## lithium zinc titanium oxide Li₂ZnTi₃O₈ (space group P2₁3)
PET-MAD-S 1.6 (machine-learned potential) results
conventional cell volume (56 atoms): 580.1 Å³

## KGeTaO5 (space group Pnna)
DFT (r2SCAN) results
conventional cell volume (Z = 8): 988.2 Å³
volume per atom: 15.44 Å³

## (H₃O)Fe₂O(AsF₅)(AsF₆)₃F₂ (space group C2/m)
r2SCAN+U+rVV10 results
conventional cell volume (Z = 4): 1935 Å³

## GeO₂ (space group Fddd)
DFT-PBEsol results
conventional cell volume: 252.6 Å³
number of atoms in the cell: 24

## La-Sn-Bi compound La₅Sn₂Bi₂ (space group Cmce)
DFT (r2SCAN) results
conventional cell volume: 1239 Å³
number of formula units Z: 4

## niobium zirconium chromium nitride NbZrCrN₃ (space group I4mm)
MACE-MPA-0 (machine-learned potential) results
conventional cell volume: 131.3 Å³
number of atoms in the cell: 12

## LiLaNiSn (space group F-43m)
MACE-MPA-0 (machine-learned potential) results
conventional cell volume: 314.3 Å³
number of atoms in the cell: 16
volume per atom: 19.64 Å³

## silver zinc indium telluride AgZn₂InTe₄ (space group I4̄2m)
r2SCAN+rVV10 results
conventional cell volume (Z = 2): 492.0 Å³